Simulation summary

C₂H₇ClN₄O₅ in P2₁/c, at a pressure of 2 GPa / r²SCAN+D3(BJ) (remark: without LO-TO splitting) / ω_max(Γ) 3656 cm⁻¹
Ag₂SbTeSe₄ in C2/c / r2SCAN / Vzz(Sb) -2.23 ×10²¹ V/m² / ηQ(Sb) 0.56 / Sb NQCC (absolute value) 29.2 MHz / max. NQR freq. (Sb) 8.32 MHz / Vzz(Te) -74.5 ×10²¹ V/m² / ηQ(Te) 0.02
tantalum nickel silicide (Ta₄NiSi) in I422 / r2SCAN / elastic stiffness C11 386 GPa / elastic stiffness C12 169 GPa / elastic stiffness C13 138 GPa / elastic stiffness C33 429 GPa / elastic stiffness C44 136 GPa / elastic stiffness C66 142 GPa
Ba2GaNbO6 in P4/mmm, -2.4% uniaxial strain along [100] / r²SCAN+D3(BJ)-ATM / strain energy 6.603 meV atom⁻¹ / uniaxial stress (tension positive) -6.852 GPa
CsSbTeO6 in Imma / r2SCAN / energy above the hull (EAH) 0.0 meV atom⁻¹ / cohesive energy (E_coh) 4.03 eV/atom / calculated density 5.93 g cm⁻³ / DFT+SOC formation energy -1.516 eV/atom
Pr3Au6Sn5 in Pmmn, 119Sn Mössbauer spectrum / r2SCAN / average Mössbauer isomer shift (IS) referenced to CaSnO₃ or SnO₂ 1.90 mm/s
double perovskite LiLa₂MoO₆ / r²SCAN+U and HSE06 / low-frequency dielectric constant 28.4
manganese iron nitride (MnFe₇N₂) in I4/mmm / MACE-MPA-0 (machine-learned potential) / volume 10.7 Å^3/atom